At the HSE06 hybrid DFT level, rhombohedral ClOSc (space group R-3m) shows a calculated energy band gap of 5.12 eV.
At the r2SCAN+rVV10 level, trigonal Se3Sn2Sr (space group P-3m1) shows a mass density of 5.48 g/cc, an E_compound − E_competing phases of 71 meV atom⁻¹ and an atomization energy per atom of 3.87 eV per atom.
According to HSE06 hybrid DFT, PbS (space group P63/mmc) has a calculated energy band gap of 0.30 eV. Experiment gives PbS (Fm-3m) a band gap of 0.41 eV (bulk).
According to r2SCAN meta-GGA, NaCu2S2 (space group R-3m) has a volume of 18.0 Å³ per atom.
At the r2SCAN meta-GGA level, BaCu2As2 (space group I4/mmm) shows a volume of 20.8 Å³ per atom.
According to r2SCAN meta-GGA, NaLiS (space group P4/nmm) (remark: without LO-TO splitting) has a highest-frequency Γ mode without LO–TO splitting of 450 cm⁻¹.
According to r2SCAN meta-GGA, cubic BaRh4Sn12 (space group Im-3) has a ΔHf of -0.30 eV per atom.
At the DFT (PBEsol) level, Au4BiPb (space group F-43m) shows a longitudinal sound speed in the polycrystalline material of 3.023 km s⁻¹, a polycrystalline shear wave velocity of 1.210 km s⁻¹ and a Debye temperature (elastic) of 148.0 K.
According to PET-OMat-S (machine-learned potential), tetragonal GeSiW (space group P4/nmm) has an incompressibility of 177 GPa.
At the r2SCAN+rVV10 level, monoclinic Cl2Hg3O2 (space group P2_1/c) shows a magnetic moment per atom of 0.00 μB/atom.
At the r2SCAN meta-GGA level, rhombohedral CeN2Sr (space group R-3m) shows a mass density of 6.19 g/cc and an atomization energy per atom of 5.24 eV per atom.
At the r2SCAN+rVV10 level, Tl2SnBr6 (space group Fm-3m) shows a mass density of 5.95 g/cc, an E_compound − E_competing phases of 6 meV atom⁻¹ and an atomization energy per atom of 2.79 eV per atom.